{"formula": "SrHSBr(11-20) surface", "sg": "No. 186", "case": "7.0 Å thin film", "xc": "PBEsol", "conduction band minimum below the vacuum level [eV]": 2.09}
{"formula": "Mo2SSe2Te", "sg": "No. 8", "case": "isolated sheet, 3L", "xc": "LDA", "remark": "doubtful", "conduction band minimum below the vacuum level [eV]": 3.85}
{"formula": "InCu3O2(110) surface", "sg": "No. 64", "case": "11.4 Å thin film", "xc": "r2SCAN+rVV10", "conduction band minimum below the vacuum level [eV]": 4.09}
{"formula": "tetrarooseveltite (bismuth orthoarsenate)", "case": "(110) surface, top layer 2 O, then BiAs, from the bulk band edges", "xc": "HSE06", "conduction band minimum below the vacuum level [eV]": 3.68}
{"formula": "TiGeO4(110) surface", "sg": "No. 65", "case": "top layer O, then Ge, from the bulk band edges", "xc": "r²SCAN", "conduction band minimum below the vacuum level [eV]": 6.83}
{"formula": "PtSnSe(021) surface", "sg": "No. 29", "case": "top layer a half layer of Se, then Sn, Pt, Se and Sn, from the bulk band edges", "xc": "HSE06", "conduction band minimum below the vacuum level [eV]": 4.45}
{"formula": "AsSeCl", "case": "neutral antisite As on the Se sublattice in a sheet, calculated in a cell of 36 atoms", "xc": "HSE06", "remark": "doubtful", "conduction band minimum below the vacuum level [eV]": 5.65}
{"formula": "lead diselenide(110) surface", "sg": "No. 205", "case": "top layer Se, then Pb (out of Pb2Se2) and Se, from the bulk band edges", "xc": "r2SCAN+rVV10", "conduction band minimum below the vacuum level [eV]": 3.86}
{"formula": "PbBiVO5(11-1) surface", "sg": "No. 12", "case": "top layer Pb, then O, from the bulk band edges", "xc": "r²SCAN", "conduction band minimum below the vacuum level [eV]": 2.85}
{"formula": "BaZnGe(11-20) surface", "sg": "No. 194", "case": "8.8 Å thin film", "xc": "HSE06", "remark": "doubtful: this k-mesh is coarse for a metal", "conduction band minimum below the vacuum level [eV]": 2.59}
{"formula": "botallackite (dicopper chloride trihydroxide)", "case": "(121) surface, top layer 3 O, then H3Cl, from the bulk band edges", "xc": "r2SCAN+rVV10", "conduction band minimum below the vacuum level [eV]": 4.81}
{"formula": "marcasite-type NiSe2", "sg": "Pnnm", "case": "(010) surface, ending in Se over Ni, from the bulk band edges", "xc": "r²SCAN", "conduction band minimum below the vacuum level [eV]": 4.71}
{"formula": "BaMn(PO4)F2(12-1) surface", "sg": "No. 14", "case": "top layer O, then O, BaOF, O (out of OF) and P, from the bulk band edges", "xc": "HSE06", "conduction band minimum below the vacuum level [eV]": 4.50}
{"formula": "AuSnInSe3(010) surface", "sg": "No. 63", "case": "13.9 Å thin film", "xc": "GAM", "conduction band minimum below the vacuum level [eV]": 3.78}
{"formula": "Al3B2As5(100) surface", "sg": "No. 119", "case": "3.7 Å thin film", "xc": "r²SCAN", "conduction band minimum below the vacuum level [eV]": 3.70}
{"formula": "RaGa2Br6", "sg": "No. 146", "case": "isolated sheet, 1-layer", "xc": "mTASK", "conduction band minimum below the vacuum level [eV]": 2.33}